First-principles data

Task: estimate the r2SCAN result for Eu2SiS4 (europium thiosilicate) (P2_1/m, #11).
Answer: cell volume V (Z = 2) 331.4 Å³

Task: estimate the r2SCAN result for Y4Rh2IrGa (P4/mmm, #123).
Answer: cell volume V (8 atoms) 165.4 Å³

Q: What does PBEsol give for MoSb (P-6m2)?
A: The cell volume V is 38.52 Å³, the number of formula units Z is 1 and the volume per atom is 19.26 Å³.

Task: estimate the PET-MAD-S 1.6 (machine-learned potential) result for Y3CuZrS7 (P6_3mc, #186).
Answer: cell volume V (24 atoms) 515.3 Å³

Q: What does r2SCAN give for Y2RuSi (Amm2)?
A: The cell volume V (8 atoms) is 175.4 Å³.

Task: estimate the PBE result for BaFe6Ni3As5 (P63/mmc).
Answer: cell volume V (30 atoms) 456.6 Å³

Q: What does r2SCAN+U give for ZrTiVO6 (P2_1/c, #14)?
A: The cell volume V is 377.3 Å³ and the number of atoms in the cell is 36.

Q: What does r2SCAN give for LaPd3PtB (P6/mmm)?
A: The cell volume V (12 atoms) is 198.5 Å³ and the volume per atom is 16.54 Å³.

Q: What does r2SCAN give for spinel hafnium(IV) nitride?
A: The cell volume V (Z = 8) is 739.2 Å³ and the volume per atom is 13.20 Å³.

Task: estimate the LDA result for Al5P2As2Sb (Imm2).
Answer: cell volume V 452.9 Å³ and number of atoms in the cell 20

Q: What does r2SCAN give for Li2FePdO4 (P-1, #2)?
A: The cell volume V is 76.08 Å³ and the number of formula units Z is 1.

Task: estimate the r2SCAN+D4 result for CsInO2 (R-3m, #166).
Answer: cell volume V (hexagonal axes) 202.4 Å³, number of atoms in the cell 12 and volume per atom 16.87 Å³